DFT results

PbSi5N8 (R-3m, No. 166); SevenNet-l3i5 (machine-learned potential); unit-cell volume (hexagonal axes, Z = 3) 406.4 Å³; volume per atom 9.677 Å³
WTe2 (tungsten telluride) (P63/mmc, No. 194); HSE06+D3; unit-cell volume 138.1 Å³; number of atoms in the cell 6; volume per atom 23.02 Å³
Rb3Mg2PuCl9 (P-3m1, No. 164); r2SCAN+rVV10; unit-cell volume (Z = 1) 413.4 Å³; volume per atom 27.56 Å³
MgScAlS4 (I-4); PBE; unit-cell volume (14 atoms) 341.5 Å³; volume per atom 24.39 Å³
Ag2HgSnS4 (I-42m, No. 121); r²SCAN; unit-cell volume (16 atoms) 395.6 Å³
Sr2Ru3O10 (P-1, No. 2); r²SCAN; unit-cell volume (15 atoms) 199.0 Å³; volume per atom 13.27 Å³
GaAs (gallium(III) arsenide) (P63/mmc, No. 194); revPBE+D3(BJ); unit-cell volume 74.25 Å³; number of formula units Z 2
TbZrVO6 (P-1, No. 2); r²SCAN; unit-cell volume (Z = 8) 856.8 Å³; volume per atom 11.90 Å³
PbSn3Te3Se (Amm2, No. 38); PET-OMAD-S (machine-learned potential); unit-cell volume (16 atoms) 486.4 Å³
W3ZrS6Te2 (Imm2, No. 44); r2SCAN+D3(BJ); unit-cell volume (24 atoms) 502.3 Å³; volume per atom 20.93 Å³
CsRbPdH4 (Pmmm, No. 47); r2SCAN+SOC; unit-cell volume (Z = 1) 158.5 Å³
ZrTaGa4 (P6/mmm, No. 191); PBEsol; unit-cell volume 98.30 Å³; number of atoms in the cell 6
CuIn2Se3Br (P1, No. 1); r2SCAN+rVV10; unit-cell volume 190.6 Å³; number of atoms in the cell 7
InGa3NAs3 (Pm, No. 6); HSE06; unit-cell volume 165.4 Å³; number of atoms in the cell 8; volume per atom 20.68 Å³
Na2Li2Mn2P2S (I4mm, No. 107); r²SCAN; unit-cell volume (18 atoms) 315.4 Å³
LiCe2HO3 (Immm); r²SCAN; unit-cell volume (14 atoms) 166.6 Å³; volume per atom 11.90 Å³
SnCGeSi5 (Pmm2); PET-OMat-S (machine-learned potential); unit-cell volume 155.3 Å³; number of atoms in the cell 8
Ga4P2AsSb (Amm2, No. 38); PET-OMat-S (machine-learned potential); unit-cell volume 380.5 Å³; number of atoms in the cell 16; volume per atom 23.78 Å³
Fe5O8 (P-1, No. 2); r2SCAN+U; unit-cell volume 133.1 Å³; number of atoms in the cell 13
TiTa2Mo3 (Cmm2, No. 35); LDA; unit-cell volume (Z = 2) 190.2 Å³; volume per atom 15.85 Å³
FrKScAgCl6 (F-43m); HSE06; unit-cell volume (Z = 4) 1158 Å³
NaLiAg2In4S8 (C2, No. 5); PBEsol; unit-cell volume 772.6 Å³; number of formula units Z 2; volume per atom 24.14 Å³
Al3B2As5 (Imm2, No. 44); r²SCAN; unit-cell volume (20 atoms) 379.0 Å³
LiZnGe (F-43m, No. 216); SevenNet-l3i5 (machine-learned potential); unit-cell volume 209.5 Å³; number of atoms in the cell 12; volume per atom 17.46 Å³
LiBiSeBr2 (Cmc21, No. 36); r2SCAN+D4; unit-cell volume 520.4 Å³; number of atoms in the cell 20
MgHgZn2Se4 (P-4m2, No. 115); WC; unit-cell volume 198.7 Å³; number of atoms in the cell 8
Ba5Sr3Au4 (Cm); r²SCAN; unit-cell volume 1139 Å³; number of formula units Z 2
NaPb3 (P4/mmm, No. 123); r2SCAN+rVV10; unit-cell volume 114.2 Å³; number of formula units Z 1
Cd5HgS3Te3 (Cm, No. 8); PET-OMAD-S (machine-learned potential); unit-cell volume (Z = 2) 702.9 Å³
hexagonal-diamond Ge (P63/mmc); PET-OMat-S (machine-learned potential); unit-cell volume 95.85 Å³; number of atoms in the cell 4
LaGa (P21/m, No. 11); PBEsol; unit-cell volume 106.1 Å³; number of atoms in the cell 4
hcp lithium metal; LDA; unit-cell volume (2 atoms) 38.26 Å³